DFT results

* Ca$_2$Sn intermetallic (Pnma, orthorhombic), nitrogen dopant on a tin site, growth conditions most conducive to defect formation: r2SCAN with HSE06 band edges formation energy with Fermi level in mid gap 1.69 eV
* Ag1 Bi1 O1 Se1 (P4/nmm, tetragonal): r2SCAN hole mass (harmonic mean over directions) 0.457 m_e